Computed values

Crystal, Symmetry, Case, Method, Remark, Result, experiment
O₆Sr₃Ta, "P2₁/c, No. 14", -, r2SCAN meta-GGA, "has imaginary modes; may be too low, without LO-TO splitting", highest lattice vibrational frequency 735 cm-1, -
BeCl₄Rb₂, "P2₁/m, No. 11", -, r²SCAN+rVV10, -, Be-site Vzz 0.105 ×10²¹ V/m²; Be quadrupolar asymmetry parameter ηQ 0.31; Be quadrupolar coupling constant CQ (absolute value) 0.134 MHz; highest pure quadrupole resonance frequency of beryllium 0.068 MHz, -
As₂Ga₂Mg₆Se₅, "R-3m, No. 166", -, r²SCAN+rVV10, -, K0 68 GPa, -
Co₆Cu₁₁Ni₄Pd₃, "I4/mmm, No. 139", "u: 6.8, double counting: fixed, bands: pbesol, kelvin: 600", PBEsol+DMFT at 600 K with U = 6.8 eV and a fixed double counting, -, "proportion of states on the magnetic ions at the poorer edge of the DMFT band gap, defined as 0 if the gap is absent or set by a broad band 0.00 %", -
Bi₂GeSr₅, "Pnma, No. 62", -, r²SCAN+rVV10, -, Ge-site Vzz 7.54 ×10²¹ V/m²; Ge quadrupolar asymmetry parameter ηQ 0.75; Ge quadrupolar coupling constant CQ (absolute value) 35.7 MHz; highest pure quadrupole resonance frequency of germanium 5.68 MHz; Bi-site Vzz 11.0 ×10²¹ V/m²; Bi quadrupolar asymmetry parameter ηQ 0.92, -
LaMg₈Pd₄, "I4/mmm, No. 139", -, r2SCAN meta-GGA, -, imaginary part of the interband dielectric function at 3 eV 7.7; imaginary part of the interband dielectric function at 5 eV 4.6, -
Ba₆Cu₃O₁₁Y, "Cm, No. 8", -, HSE06 hybrid DFT, -, largest unsigned sphere-projected magnetic moment among copper sites 0.60 μB; largest unsigned sphere-projected magnetic moment among oxygen sites 0.20 μB, -
Ca₃O₆Te, "R-3, No. 148", -, r2SCAN meta-GGA, -, ΔHf -2.6 eV per atom, -
AuGeAs, C2, at 600 K, r2SCAN meta-GGA, -, median speed of heat-carrying phonons along the lowest-κ direction 1.2 km s⁻¹; median relaxation time of heat-carrying phonons along the lowest-κ direction 58 ps, -
CaGaPt, "P6₃/mmc, No. 194", -, DFT (PBEsol), -, calculated energy gap 0.0 eV, -
"P6₃mc BeO(0001)B grown on Cmc2₁ Si₂N₂O(110), lattice match 3", -, -, r²SCAN+rVV10, -, work of separation 2.24 J/m²; shortest film–substrate distance 1.57 angstrom; interface dipole potential -2.75 eV, -
Ag₆Au₅Pd, "Immm, No. 71", -, r2SCAN meta-GGA, -, real part of the dielectric constant at a wavelength of 633 nm -12; imaginary permittivity ε″ at 633 nm 6.5, -
melt-quenched amorphous S₀.₅Sb₀.₃₃Ge₀.₁₇, -, -, r²SCAN+rVV10, a learned potential made the glass, average Z*(Ge) 2.39 e; average Z*(S) -1.97 e; average Z*(Sb) 1.79 e, -
C₁₆H₁₄IN₃O₂, "P1, No. 1", -, r²SCAN+rVV10, -, "a-axis hole mass mh,a 3.0 m0; hole mass along the b-axis 36 m0", -
HgS, P3m1, -, HSE06 hybrid DFT, -, calculated smallest direct gap 0.352 eV, HgS (P3121): band gap 2.0 eV (red form)
Ag₂HfZn₃, "P4/mmm, No. 123", -, r2SCAN meta-GGA, -, imaginary part of the interband dielectric function at 0.5 eV 81; imaginary part of the interband dielectric function at 0.75 eV 60; imaginary part of the interband dielectric function at 1 eV 58; imaginary part of the interband dielectric function at 1.25 eV 40; imaginary part of the interband dielectric function at 1.5 eV 24; imaginary part of the interband dielectric function at 2 eV 10, -
CaY2Al9, R-3m, -, r2SCAN meta-GGA, -, average volume per atom 20 Å3/atom, -
C₈HKN₄O₂, "P2₁/c, No. 14", -, r²SCAN+rVV10, -, distance to the convex hull 300 meV/atom; energy of cohesion 5.81 eV per atom; mass density 1.87 g/cm^3, -
Mg4IrPdGe2, P-6m2, -, r2SCAN meta-GGA, -, electronic density of states at the Fermi level N(EF) 0.17 per eV per atom, -
CO₃Sb, "R-3m, No. 166", -, MS-B86bl, -, calculated smallest direct gap 1.978 eV, -
Cl₆CrNa₃, "P-31c, No. 163", -, r²SCAN+SOC, -, spin magnetisation 0.14 T, -
BaBr₆Cs₂Pb, "P2₁/c, No. 14", -, r²SCAN+rVV10, -, ΔHf -1.9 eV per atom, -
O₄TiV₂, "Fd-3m, No. 227", -, r²SCAN+U, -, electron occupation of the 3d subshell per titanium atom 2.0; band center ε_3d − E_VBM of occupied Ti states -5.68 eV; electron occupation of the 3d subshell per vanadium atom 3.5; band center ε_3d − E_VBM of occupied V states -1.54 eV; electron occupation of the 2p subshell per oxygen atom 5.0; band center ε_2p − E_VBM of occupied O states -5.61 eV, -
Cu6Au3Ge, P21/m, -, r2SCAN meta-GGA, -, ωp 5.21 eV; rms Fermi velocity ⟨v_F²⟩^(1/2) 7.14 ×10⁵ m/s; ρλ 13.6 ×10⁻¹⁶ Ω m²; minimum plasma energy ħω_p 4.54 eV; Drude plasma energy (maximum over directions) 6.10 eV; ρλ along the most favorable axis 10.1 ×10⁻¹⁶ Ω m², -
CuGaSSe, "I2₁2₁2₁, No. 24", -, r2SCAN meta-GGA, -, ΔHf -0.6 eV per atom, -
CaYFe4Si4, P4/mmm, -, r2SCAN meta-GGA, -, net spin moment 0.9 Bohr magnetons per atom, -
Br₇InMg₂Rb₂, "I4/mmm, No. 139", -, r²SCAN+rVV10, -, density-of-states mass of conduction electrons 0.74 m0; Nc at 300 K 1.6e+19 cm⁻³; energy separation between the two lowest conduction bands 0.05 eV; mh* 2.3 m0; mdh* 4.2 m0; effective density of states in the valence band at 300 K 2.2e+20 cm⁻³, -
melt-quenched amorphous Si₀.₇₆Y₀.₂₄Ox, -, -, r2SCAN meta-GGA, a learned potential made the glass, formation energy per atom -3.098 eV per atom, -
Te₂Ti, "Cm, No. 8", -, SCAN+rVV10, -, D(E) averaged from about 0.4 eV below to about 0.4 eV above EF 0.561 states/eV per atom, -
defect chalcopyrite Ga₂S₄Zn, "I-4, No. 82", V_Zn defect, HSE06 hybrid DFT, further charges may be stable, trap level Et − Ev (+2/+4) 0.34 eV; trap depth Ec − Et (+2/+4) 3.21 eV, -
orthorhombic FeLuO₃, "Pnma, No. 62", -, r²SCAN+U, -, Lu-site Vzz -19.9 ×10²¹ V/m²; Lu quadrupolar asymmetry parameter ηQ 0.70; Lu quadrupolar coupling constant CQ (absolute value) 1682 MHz; highest pure quadrupole resonance frequency of lutetium 342 MHz; Fe-site Vzz -1.63 ×10²¹ V/m²; Fe quadrupolar asymmetry parameter ηQ 0.62, -
CoIrO₆Sr₂, "P-1, No. 2", -, r²SCAN+U shifted to the HSE06 gap, -, refractive index in the long-wavelength limit 2.77; electronic dielectric constant 7.65; n at 589 nm 2.62; optical birefringence (λ → ∞) 0.158; birefringence value (Δn) at λ = 589 nm 0.264; optical absorption edge at 1 μm⁻¹ (direct transitions only) 1.54 eV, -